When Al₂TiBr₈ (C2/c) is calculated with r2SCAN+U+rVV10, the elastic modulus c46 is -2.6 GPa.

When PdAuTe4 (P2/m) is calculated with r2SCAN+rVV10, the plasma frequency ωp is 4.76 eV, the rms band velocity at the Fermi level is 6.76 ×10⁵ m/s, the ρ0λ product is 15.9 ×10⁻¹⁶ Ω m², the lowest plasma frequency ωp is 4.40 eV, the Drude plasma energy (maximum over directions) is 5.11 eV and the ρλ product along the best axis is 14.3 ×10⁻¹⁶ Ω m².

When MoP (P-6m2) is calculated with r2SCAN meta-GGA, the compressive thermal stress along a per unit temperature rise in a fixed cell at 300 K is 3.5 MPa/K, the thermal pressure coefficient along the b axis at 300 K is 3.5 MPa/K and the thermal pressure coefficient along the c axis at 300 K is 4.4 MPa/K.

When Mg₂Pt₃In (Cmmm) is calculated with r2SCAN meta-GGA, the density of states at the Fermi level with spin-orbit coupling is 0.20 per eV per atom.

When Fe₃CoB₄ (Pm) is calculated with r2SCAN meta-GGA, the crystallographic density Dx is 7.03 g cm⁻³, the decomposition energy ΔEd (compound minus competing phases) is 30 meV per atom, the E_coh is 5.66 eV atom⁻¹ and the DOS(EF) is 0.41 per eV per atom.

We ran r2SCAN meta-GGA on ordered CdS₀.₂Se₀.₆Te₀.₂ (R3m) (pressure: 8 GPa) and found that its mean atomic volume is 26.0 Å³/atom.

We ran r2SCAN meta-GGA on Sr2Ni3RhSn4 (P-4m2) and found that its electronic density of states at the Fermi level N(EF) is 0.64 per eV per atom.

When RbCuPaS₃ (Cmcm) is calculated with r2SCAN+rVV10, the largest magnetic moment from the spin density integrated over an atomic sphere is 0.92 μ_B.